Computed values

Ca2Ir3Al9 in #63 was studied in r2SCAN, where its B0 equals 120 GPa.
Within r2SCAN, SrPdCd2 in #63 is found to have a nearest-neighbour Pd–Cd distance of 2.83 Å and a nearest-neighbour Sr–Pd distance of 3.03 Å.
SrGe4O9 in P321 was studied in HSE06, where its theoretical direct band gap equals 5.21 eV.
The neutral V_Y defect in YPo in #225 (32-atom simulation cell, Y-rich chemical potentials) was studied in PET-MAD-S 1.6 (machine-learned potential), where its energy of formation equals -0.61 eV.
MgAs2O4 in #135 was studied in r2SCAN, where its bulk/shear modulus ratio equals 2.01, its compressional wave velocity equals 5.11 km/s, its shear-wave speed cs equals 2.79 km/s, its vm equals 3.11 km/s, its θ_Debye equals 385 K and its minimum lattice thermal conductivity equals 1.0 W/m-K.
Cd3SeF4 in Cc was studied in r²SCAN shifted to the HSE06 gap, where its n at 589 nm along the indicatrix axis 27° from the crystallographic c axis equals 1.94, its index of refraction along b at a wavelength of 589 nm equals 1.95 and its n (λ = 589 nm, E at 45° to a) equals 1.96.
The Ag_Pt defect in tetragonal diplatinum silicide (site fraction 1/16) was studied in PBEsol, where its average DOS within approximately ±0.4 eV of the Fermi level equals 0.273 states/eV per atom.
CaSc in #129 was studied in r2SCAN, where its Bader volume averaged over Ca sites equals 22.5 Å^3 and its Bader volume averaged over Sc sites equals 39.7 Å^3.